Simulation summary

[r2SCAN+rVV10] MgSb2 (space group Immm): absorption of a small sphere in water (400 to 700 nm) = 11 μm²/μm³, absorption of a small sphere in water (700 to 1350 nm) = 4.0 μm²/μm³
[r2SCAN meta-GGA] CsCl-type YbCd: absorption of a small sphere in water (400 to 700 nm) = 25 μm²/μm³, absorption of a small sphere in water (700 to 1350 nm) = 5.7 μm²/μm³
[r2SCAN meta-GGA] LiCu3MnSe4 (space group P-43m): absorption of a small sphere in water (400 to 700 nm) = 9.7 μm²/μm³, absorption of a small sphere in water (700 to 1350 nm) = 19 μm²/μm³
[r2SCAN meta-GGA] Sc2GeP (space group R-3m, #166): absorption of a small sphere in water (400 to 700 nm) = 16 μm²/μm³, absorption of a small sphere in water (700 to 1350 nm) = 7.4 μm²/μm³
[r2SCAN meta-GGA] La3Pt4Au2 (space group C2/m, #12): absorption of a small sphere in water (400 to 700 nm) = 12 μm²/μm³, absorption of a small sphere in water (700 to 1350 nm) = 6.6 μm²/μm³
[r2SCAN meta-GGA] Pd4Cu3Bi (space group P4/mmm, #123): absorption of a small sphere in water (400 to 700 nm) = 19 μm²/μm³, absorption of a small sphere in water (700 to 1350 nm) = 4.5 μm²/μm³
[r2SCAN meta-GGA] MgAg2Ga (space group P63/mmc, #194): absorption of a small sphere in water (400 to 700 nm) = 15 μm²/μm³, absorption of a small sphere in water (700 to 1350 nm) = 4.4 μm²/μm³
[r2SCAN meta-GGA] CaAg5In (space group I-4m2, #119): absorption of a small sphere in water (400 to 700 nm) = 28 μm²/μm³, absorption of a small sphere in water (700 to 1350 nm) = 2.5 μm²/μm³
[r2SCAN meta-GGA] YCo2Al (space group Pmma, #51): absorption of a small sphere in water (400 to 700 nm) = 14 μm²/μm³, absorption of a small sphere in water (700 to 1350 nm) = 5.4 μm²/μm³
[r2SCAN meta-GGA] Zn2Ga5Al4 (space group P-1, #2): absorption of a small sphere in water (400 to 700 nm) = 2.1 μm²/μm³, absorption of a small sphere in water (700 to 1350 nm) = 0.66 μm²/μm³
[r2SCAN meta-GGA] CrNiPt2 (space group P4/mmm, #123): absorption of a small sphere in water (400 to 700 nm) = 10 μm²/μm³, absorption of a small sphere in water (700 to 1350 nm) = 4.3 μm²/μm³
[r2SCAN+rVV10] CsTl4Sb2 (space group Cmmm, #65): absorption of a small sphere in water (400 to 700 nm) = 17 μm²/μm³, absorption of a small sphere in water (700 to 1350 nm) = 5.0 μm²/μm³
[r2SCAN+rVV10] CdSnSbAs (space group R3m): absorption of a small sphere in water (400 to 700 nm) = 7.8 μm²/μm³, absorption of a small sphere in water (700 to 1350 nm) = 2.9 μm²/μm³
[r2SCAN meta-GGA] SrPt2Si2 (space group P4/nmm, #129): absorption of a small sphere in water (400 to 700 nm) = 30 μm²/μm³, absorption of a small sphere in water (700 to 1350 nm) = 4.8 μm²/μm³
[r2SCAN meta-GGA] YbRu2Al10 (space group Cmcm, #63): absorption of a small sphere in water (400 to 700 nm) = 9.7 μm²/μm³, absorption of a small sphere in water (700 to 1350 nm) = 4.0 μm²/μm³
[r2SCAN meta-GGA] Mg9ZnIn2 (space group P4/mmm, #123): absorption of a small sphere in water (400 to 700 nm) = 7.1 μm²/μm³, absorption of a small sphere in water (700 to 1350 nm) = 1.5 μm²/μm³
[r2SCAN meta-GGA] Cu3Au4Al2 (space group C2/m, #12): absorption of a small sphere in water (400 to 700 nm) = 26 μm²/μm³, absorption of a small sphere in water (700 to 1350 nm) = 1.8 μm²/μm³
[r2SCAN meta-GGA] Sc6CoP2 (space group P-62m): absorption of a small sphere in water (400 to 700 nm) = 18 μm²/μm³, absorption of a small sphere in water (700 to 1350 nm) = 5.7 μm²/μm³
[r2SCAN meta-GGA] Ho2BiO2 (space group I4/mmm, #139): absorption of a small sphere in water (400 to 700 nm) = 28 μm²/μm³, absorption of a small sphere in water (700 to 1350 nm) = 2.4 μm²/μm³
[r2SCAN meta-GGA] Mg5Pt2AgIn2 (space group P4/mbm): absorption of a small sphere in water (400 to 700 nm) = 15 μm²/μm³, absorption of a small sphere in water (700 to 1350 nm) = 2.0 μm²/μm³
[r2SCAN meta-GGA] Ca3Ni2P3 (space group Cmcm, #63): absorption of a small sphere in water (400 to 700 nm) = 17 μm²/μm³, absorption of a small sphere in water (700 to 1350 nm) = 12 μm²/μm³
[r2SCAN meta-GGA] V2In (space group I4/mmm, #139): absorption of a small sphere in water (400 to 700 nm) = 8.9 μm²/μm³, absorption of a small sphere in water (700 to 1350 nm) = 2.5 μm²/μm³
[r2SCAN meta-GGA] Hf2CrZn (space group P4/mmm, #123): absorption of a small sphere in water (400 to 700 nm) = 11 μm²/μm³, absorption of a small sphere in water (700 to 1350 nm) = 4.6 μm²/μm³
[r2SCAN meta-GGA] Sc4PdGa3 (space group P4/mmm): absorption of a small sphere in water (400 to 700 nm) = 16 μm²/μm³, absorption of a small sphere in water (700 to 1350 nm) = 4.2 μm²/μm³